Compound	Symmetry	Functional	Magnetic moment [μB/formula unit]
tantalum dioxyfluoride	P3₁21, trigonal	r2SCAN	0.00
GaNH₂F₂	C222₁, orthorhombic	HSE06+D3	0.00